Computed values

Within LDA, YNb2Al4 intermetallic [I4/mmm] is found to have a conventional cell volume (14 atoms) of 248.0 Å³. YAgSeS [P3m1] was studied in SevenNet-0 (machine-learned potential), where its conventional cell volume (Z = 3) equals 302.2 Å³ and its volume per atom equals 25.18 Å³. the tin vanadium oxide SnVO2 [R-3m] was studied in r2SCAN, where its conventional cell volume (hexagonal axes, 12 atoms) equals 162.4 Å³. Within LDA, HgMgSeTe [R3m] is found to have a conventional cell volume (hexagonal axes, 12 atoms) of 357.2 Å³.